Pt3Fe2Mo [P4/mmm, #123] by PBEsol -> net magnetization 1.09 Bohr magnetons per atom
Sc3S2 [R-3m, #166] by r2SCAN (remark: the magnetic order is undecided) -> net magnetization 0.19 Bohr magnetons per atom
SnGe4Si3 [I-42m] by r2SCAN -> net magnetization 0.00 Bohr magnetons per atom
CuCo2Hf [P4/mmm, #123] by r2SCAN -> net magnetization 0.21 Bohr magnetons per atom
Ce2O2S [P-3m1], +2% biaxial strain in the (0001) plane by PBEsol (remark: doubtful: the smearing may have much effect on the result) -> net magnetization 0.40 Bohr magnetons per atom
OsAlBa2O6 [Fm-3m, #225] by r2SCAN -> net magnetization 0.00 Bohr magnetons per atom
Cu4RbF8 [C2/m, #12] by r2SCAN+U -> net magnetization 0.23 Bohr magnetons per atom
MgYNaF6 [P3, #143] by r2SCAN -> net magnetization 0.00 Bohr magnetons per atom
InMgSbSe [Pmn2_1, #31] by r2SCAN+rVV10 -> net magnetization 0.00 Bohr magnetons per atom
Be3Sc4Si5 [P-6m2, #187] by r2SCAN -> net magnetization 0.00 Bohr magnetons per atom
Fe2TlS2 [Cmcm, #63] by r2SCAN -> net magnetization 0.00 Bohr magnetons per atom
CsAsTe2 [C2/c] by r2SCAN+rVV10 -> net magnetization 0.00 Bohr magnetons per atom
Ta3NpO10 [Fddd, #70] by r2SCAN+U -> net magnetization 0.14 Bohr magnetons per atom
α-cristobalite SiO2 [P41212] by PBE0 -> net magnetization 0.00 Bohr magnetons per atom
Mo2Nb3Ti4 [P-1, #2] by r2SCAN -> net magnetization 0.00 Bohr magnetons per atom
Ba2MnMoO6 [Fm-3m] by MS0 (remark: doubtful) -> net magnetization 0.16 Bohr magnetons per atom